First-principles data

| Formula | Space group | System | Method | Remark | Result |
|---|---|---|---|---|---|
| Fe$_3$Sn | #139 | - | DFT (r2SCAN) | - | ε″ (interband, 0.5 eV) 32; ε″ (interband, 0.75 eV) 24; ε″ (interband, 1 eV) 16; ε″ (interband, 1.25 eV) 22; ε″ (interband, 1.5 eV) 17; ε″ (interband, 2 eV) 12 |
| glassy Al$_2$MgO$_4$ | - | chlorine-for-oxygen substitution, site-averaged | DFT (r2SCAN) | the same calculation in HSE06 failed its lab check; a learned potential made the glass | transition level ε(+1/0) measured from the VBM 4.07 eV; transition level ε(0/-1) measured from the VBM 3.53 eV; transition level ε(+1/-1) measured from the VBM 3.80 eV |
| ZrMn$_2$Si$_2$ | #139 | - | DFT (r2SCAN) | - | R at λ = 450 nm 44 %; R at λ = 550 nm 52 %; R at λ = 633 nm 53 %; R at λ = 650 nm 53 % |
| 2H-CsNiF$_3$ | - | ferromagnetic (0001) planes stacked antiferromagnetically | SCAN0 | doubtful: it includes the strain energy of another functional's geometry | ΔE relative to the ferromagnetic (FM) start 5.45 meV per Ni atom |
| PbGaO(BO$_3$) | #62 | - | DFT (r2SCAN) | - | rms displacement u$_{rms}$ of Pb along [100] at T = 298 K 0.093 Å; root mean square displacement (RMSD) of Pb along the crystallographic b axis at 298 K 0.093 Å; r.m.s. amplitude of thermal vibration of Pb along the c-axis at T = 298 K 0.076 Å; rms displacement u$_{rms}$ of Ga along [100] at T = 298 K 0.089 Å; root mean square displacement (RMSD) of Ga along the crystallographic b axis at 298 K 0.062 Å; r.m.s. amplitude of thermal vibration of Ga along the c-axis at T = 298 K 0.077 Å |
| CaTi$_2$O$_4$ | #59 | - | r2SCAN+U | - | d$_{NN}$(Ti–O) 1.94 Å; d$_{NN}$(Ca–O) 2.32 Å |
| langbeinite-type K$_2$Ca$_2$(SO$_4$)$_3$ | #198 | - | DFT (r2SCAN) | - | average K Bader charge 0.91 e; average Ca Bader charge 1.69 e; average S Bader charge 4.10 e; average O Bader charge -1.46 e |
| BeZnTe$_2$ | #26 | - | DFT-PBEsol | - | volume 24.9 A^3/atom |
| Sb$_2$Se$_3$ | #12 | selenium vacancy, most favourable growth environment for this defect, position 4i, (x, y, z) = (0.12, 0, 0.96) | r2SCAN+rVV10 with HSE06 band edges | further charges may be stable | formation energy (E$_F$ = E$_g$/2) 0.74 eV |
| CuAlHfS4 | Imma | at 600 K | DFT (r2SCAN) | - | percentage ratio of third-order to harmonic forces under classical thermal sampling 26; percent 4-phonon contribution to τ⁻¹ of heat-carrying phonons 16; percentage contribution of tunneling to thermal conductivity 17 |
| ScZn$_3$P$_3$ | #194 | - | r2SCAN with spin–orbit coupling | The undoped crystal's own electrons and holes change the coefficient by 10 μV/K or more up to 10¹⁹ per cm³ at 600 K and up to 10²⁰ at 900 K, and the second set's often at heavier doping and lower temperature too. Those values hang on the gap, and on giving electrons and holes the same relaxation time. r2SCAN usually makes a gap too narrow | intrinsic thermopower at 300 K 96 μV K⁻¹; intrinsic thermopower at 600 K 32 μV K⁻¹ |
| Zr3PtC | Cmcm | - | DFT (r2SCAN) | metallic, and in good metals electrons carry most of the heat | B/G 2.05; compressional wave velocity 5.48 km/s; v$_t$ 2.98 km/s; average acoustic velocity 3.33 km/s; Debye temperature 380 K; minimum lattice thermal conductivity 0.94 W/m-K |